DFT results

formula  symmetry  theory  result
tetragonal strontium nickel tungstate  -  r2SCAN+U  volume of the unit cell 245.8 Å³; number of atoms in the cell 20; volume per atom 12.29 Å³
cubic CdSc3N  No. 221  BLYP  cell volume (Z = 1) 91.90 Å³